Computed values

PET-OMat-S (machine-learned potential) run on WRh3 in P63/mmc, #194 finished: conventional cell volume (Z = 2) = 114.6 Å³
DFT-r2SCAN run on Sr2TiSiO6 in P212121, #19 finished: unit-cell volume (40 atoms) = 547.6 Å³
HSEsol run on BaPt3Cu2 in P6/mmm, #191 finished: unit cell volume = 105.4 Å³, number of formula units Z = 1, volume per atom = 17.57 Å³
DFT-r2SCAN run on LiBSe2 in I-42d, #122 finished: unit cell volume = 283.9 Å³, number of formula units Z = 4
MACE-MPA-0 (machine-learned potential) run on Ta3Ag2 in I4/mmm finished: cell volume V = 179.2 Å³, number of formula units Z = 2
DFT-r2SCAN run on GaB4N3P2 in R3m, #160 finished: volume of the unit cell (hexagonal axes, Z = 3) = 280.1 Å³
GFN1-xTB (tight binding) run on omega-Nb in P6/mmm finished: volume of the conventional unit cell (3 atoms) = 59.34 Å³, volume per atom = 19.78 Å³
DFT-r2SCAN run on DyCuPb in P63mc, #186 finished: conventional cell volume (6 atoms) = 133.1 Å³, volume per atom = 22.18 Å³